Calculated properties

Compound	Symmetry	Method	Result
Hf2ZrTiO8	I-4	MACE-MPA-0 (machine-learned potential)	conventional cell volume 269.5 Å³; number of formula units Z 2; volume per atom 11.23 Å³
Cu2 Ni1 Pt5	R-3m	MACE-MPA-0 (machine-learned potential)	cell volume V (hexagonal axes, 24 atoms) 345.4 Å³